Simulation summary

We ran HSE06 on Sc2InGaN4 (P3m1) (-0.8% uniaxial strain along [0001]) and found that its calculated min. direct gap is 2.479 eV.
We ran r²SCAN shifted to the HSE06 gap on pyrite-type NiS2 (Pa-3) and found that its RI (long-wavelength limit) is 2.99, its electronic part of the relative permittivity (ε$_{el}$) is 8.92, its n(589 nm) is 3.31, its energy at which direct absorption first reaches 1 per micrometre is 2.55 eV, its calculated absorption onset relative to the band gap is 0.30 eV and its energy at which direct absorption first reaches 10 per micrometre is 2.86 eV.
When ZnPt$_{3}$Y$_{2}$ (P6$_{3}$/mmc) is calculated with r2SCAN, the G-modulus is 64.1 GPa, the Young's modulus of elasticity is 168 GPa, the Poisson's ratio is 0.31, the calculated density is 12.5 g/cm3, the bulk modulus is 150 GPa and the universal anisotropy factor A$_{U}$ is 0.82.
When Al$_{7}$Cu$_{2}$Y$_{2}$La (R-3m) is calculated with r2SCAN, the DOS at the Fermi level is 0.43 per eV per atom.
When a F$_\text{S}$ center in InBiS$_{3}$ (Pnma) (site 4c at 0.5 0.25 0.12, in the growth that favours it most) is calculated with r²SCAN+rVV10 with HSE06 band edges, the defect formation enthalpy with the Fermi energy at midgap is -0.16 eV.
We ran an estimate of the branch point (r²SCAN) on HgGe$_{2}$O$_{5}$ (C2/c) and found that its E$_{BP}$ − E$_{VBM}$ is 2.49 eV.
When AlZnAu$_{2}$Sr (I-4m2) is calculated with r2SCAN, the atomic volume is 21 Å3/atom.
When perovskite potassium copper trifluoride (I4/mcm) is calculated with r²SCAN+U, the maximum spin moment within an atomic sphere is 0.79 μB and the energy of the lowest competing magnetic order relative to the lowest altermagnetic order is -7.3 meV per magnetic atom. In the lab, it shows an ordered moment of 0.54 μB (tetragonal polytype, I4/mcm, for Cu).
When a V$_\text{Se}$ center in Ba$_{2}$GeTe$_{2}$Se$_{2}$ (P2$_{1}$/m) is calculated with r²SCAN+rVV10 with HSE06 band edges (remark: further charges may be stable), the ZPL of the conduction-band-to-defect transition (initial charge state +2) is 1.07 eV and the classical nonradiative multiphonon (NMP) barrier for electron capture in charge state +2 is 0.09 eV.
We ran r²SCAN+rVV10 on Sn$_{3}$Ba$_{14}$As$_{12}$ (R3) and found that its calculated spin-orbit-corrected direct band-gap energy is 1.22 eV.
When Al$_{3}$Rh$_{2}$NiZrHf$_{2}$ (Amm2) is calculated with r2SCAN (remark: metallic, and in good metals electrons carry most of the heat), the ratio of bulk to shear moduli (K/G) is 2.56, the v$_{l}$ is 5.26 km/s, the shear wave velocity is 2.66 km/s, the average elastic wave velocity v$_{m}$ is 2.98 km/s, the characteristic Debye temperature Θ is 349 K and the minimum lattice contribution to the thermal conductivity is 0.91 W/mK.
When CuRh$_{5}$Sc$_{2}$B$_{2}$ (P4/mbm) is calculated with r2SCAN, the calculated density is 8.84 g/cm3.
We ran r2SCAN on YCu2As2O4Te2 (C2/m) and found that its second-order elastic constant C$_{11}$ is 87.7 GPa, its second-order elastic constant C$_{12}$ is 34.0 GPa, its second-order elastic constant C$_{13}$ is 21.0 GPa, its second-order elastic constant C$_{22}$ is 105 GPa, its second-order elastic constant C$_{23}$ is 36.0 GPa and its second-order elastic constant C$_{33}$ is 81.1 GPa.
We ran HSE06 on Y$_{3}$Si$_{6}$N$_{11}$ (P4bm) and found that its calculated E$_{gap}$ is 4.3 eV.
We ran r²SCAN+rVV10 on TcNaCsI$_{6}$ (P312) and found that its distance to the convex hull is 101 meV atom⁻¹, its cohesive energy (E$_{coh}$) is 2.71 eV/atom, its calculated density is 4.02 g/cm3 and its SOC-corrected formation energy is -0.775 eV/atom.
When BiCo$_{6}$Y$_{12}$ (Im-3) is calculated with r2SCAN, the magnetic moment on the yttrium atom is -0.12 μB and the magnetic moment on the cobalt atom is 0.95 μB.